the study of doping limits (r²SCAN+rVV10, against HSE06's band edges) run on orthorhombic MgSiN₂ in No. 33 finished: p-type doping limit above the VBM = 0.64 eV, upper limit of the Fermi level under n-type doping, measured down from the CBM = 0.84 eV, minimum of the electron and hole doping limits = 0.64 eV
the study of doping limits (r²SCAN, against HSE06's band edges) run on ZrSn₃O₈ in No. 47 finished: p-type doping limit above the VBM = 0.81 eV, upper limit of the Fermi level under n-type doping, measured down from the CBM = -1.53 eV
the study of doping limits (r²SCAN, against HSE06's band edges) run on Cu₂MgZrO₄ in No. 57 finished: p-type doping limit above the VBM = 0.01 eV, upper limit of the Fermi level under n-type doping, measured down from the CBM = 2.20 eV